Calculated properties

- sodium actinium sulfide NaAcS2 (I41/amd): r2SCAN+rVV10 atomic volume 27 Å³/atom
- CdCu2GeSeTe3 (Cm): MACE-MPA-0 (machine-learned potential) atomic volume 28 Å³/atom
- yttrium osmium silicide Y5Os2Si (I4/mcm): DFT-r2SCAN atomic volume 25 Å³/atom
- intermetallic BaIrBi2 (Cmcm): r2SCAN+rVV10 atomic volume 30 Å³/atom